ThOSe (space group P4/nmm) / r2SCAN+rVV10 / total magnetic moment per formula unit 0.00 μB
Zr2VC3 (space group Immm) / r²SCAN / total magnetic moment per formula unit 0.00 μB